Calculated properties

We ran PET-OMat-S (machine-learned potential) on F6MnMo in R-3 and found that its cell volume V (hexagonal axes, Z = 3) is 388.0 Å³ and its volume per atom is 16.17 Å³.

We ran DFT-PBEsol on orthorhombic NiGe in Pnma and found that its volume of the conventional unit cell is 105.0 Å³, its number of formula units Z is 4 and its volume per atom is 13.12 Å³.

When η-manganese(II) nitride is calculated with PET-OMat-S (machine-learned potential), the unit-cell volume (Z = 2) is 97.00 Å³ and the volume per atom is 9.700 Å³.

When As4BaCa3Ti in P-43n is calculated with DFT (r2SCAN), the unit-cell volume (Z = 8) is 2030 Å³ and the volume per atom is 28.19 Å³.

When InI2 (indium(II) iodide) in Pnna is calculated with hybrid DFT (HSE06), the unit-cell volume (24 atoms) is 1127 Å³.

We ran PET-OMat-S (machine-learned potential) on F6HfZn in Fm-3m and found that its unit cell volume (32 atoms) is 534.5 Å³ and its volume per atom is 16.70 Å³.

When ScSr2 in R-3m is calculated with hybrid DFT (HSE06), the cell volume (hexagonal axes, 9 atoms) is 384.4 Å³.

We ran DFT-PBEsol on α-O4Sr2V in I4/mmm and found that its unit cell volume (Z = 2) is 180.2 Å³ and its volume per atom is 12.87 Å³.